Computed values

Q: What does DFT (r2SCAN) give for InScTe2 (R3m, #160)?
A: The cell volume V (hexagonal axes) is 374.5 Å³, the number of atoms in the cell is 12 and the volume per atom is 31.21 Å³.

Q: What does hybrid DFT (HSE06) give for SiSn2 (C2/m, #12)?
A: The unit cell volume is 352.0 Å³, the number of formula units Z is 4 and the volume per atom is 29.33 Å³.

Q: What does DFT (r2SCAN) give for Cu2NiRh (C2/m, #12)?
A: The unit cell volume is 95.12 Å³ and the number of atoms in the cell is 8.

Q: What does EAM (force field) give for Fe8Co (I4/mmm)?
A: The unit cell volume is 209.8 Å³, the number of atoms in the cell is 18 and the volume per atom is 11.66 Å³.